Crystal  Space group  Theory  Remark  Result
HgTe₅Zn₄  Imm2  PET-OMAD-S+D3(BJ) (machine-learned potential)  -  volume of the conventional unit cell 562.2 Å³; number of atoms in the cell 20; volume per atom 28.11 Å³
SrAl4  I4/mmm  r2SCAN  -  volume of the conventional unit cell (Z = 2) 219.0 Å³
FeLu₂O₆Zn  R3̄  r2SCAN  doubtful  volume of the conventional unit cell (hexagonal axes, Z = 3) 333.6 Å³
PbS  P6₃/mmc  PET-MAD-S 1.6 (machine-learned potential)  -  volume of the conventional unit cell (4 atoms) 108.4 Å³
LiSnBr3  R3c  r2SCAN+rVV10  -  volume of the conventional unit cell (hexagonal axes, Z = 6) 862.2 Å³; volume per atom 28.74 Å³
ThSiO4  I41/amd  MACE-MPA-0 (machine-learned potential)  -  volume of the conventional unit cell (Z = 4) 330.7 Å³
Hf2GeTiO8  Cmm2  SevenNet-0 (machine-learned potential)  -  volume of the conventional unit cell (Z = 2) 275.7 Å³; volume per atom 11.49 Å³
Hf5Ga2Ge3  R-3m  r2SCAN  -  volume of the conventional unit cell (hexagonal axes) 606.3 Å³; number of atoms in the cell 30
Ge₂O₈SiSn  Immm  SevenNet-l3i5 (machine-learned potential)  -  volume of the conventional unit cell (24 atoms) 240.2 Å³
cubic O₃PbZr  Pm3̄m  TPSS  -  volume of the conventional unit cell (5 atoms) 72.16 Å³
CuTi₂  I4/mmm  PBEsol  -  volume of the conventional unit cell 89.18 Å³; number of atoms in the cell 6; volume per atom 14.86 Å³
MoMn3C  P-4m2  r2SCAN  -  volume of the conventional unit cell (5 atoms) 59.45 Å³
AuOTi₃  Pm3̄m  PBEsol  -  volume of the conventional unit cell (Z = 1) 67.85 Å³
Al₄GaN₂P₃  I4̄m2  vdW-DF-cx  -  volume of the conventional unit cell (20 atoms) 322.5 Å³
As₂GaIn₃Sb₂  Pm  MACE-MPA-0 (machine-learned potential)  -  volume of the conventional unit cell 252.3 Å³; number of formula units Z 1
Ru3Pt  Pmm2  PBEsol  -  volume of the conventional unit cell 54.90 Å³; number of atoms in the cell 4
AsScTi  P4/nmm  PBEsol  -  volume of the conventional unit cell (Z = 2) 103.9 Å³
Al₂BaO₈Si₂  P3̄  r2SCAN+rVV10  -  volume of the conventional unit cell (Z = 1) 188.2 Å³
Ni₇Pd₃  C2/m  SevenNet-0 (machine-learned potential)  -  volume of the conventional unit cell 246.0 Å³; number of atoms in the cell 20; volume per atom 12.30 Å³
CdF₆Pt  R3̄m  PBEsol  doubtful  volume of the conventional unit cell (hexagonal axes) 386.9 Å³; number of formula units Z 3
BeNaAgSiSe4  I-4  r2SCAN  -  volume of the conventional unit cell 368.0 Å³; number of atoms in the cell 16; volume per atom 23.00 Å³
Na₆NiSi₂  P3̄m1  r2SCAN  -  volume of the conventional unit cell 267.8 Å³; number of formula units Z 1
MgMoSb₂  Pmma  r2SCAN+rVV10  -  volume of the conventional unit cell (Z = 2) 186.6 Å³; volume per atom 23.32 Å³
Sc₃Se₄  Cmmm  r2SCAN  -  volume of the conventional unit cell (Z = 2) 318.9 Å³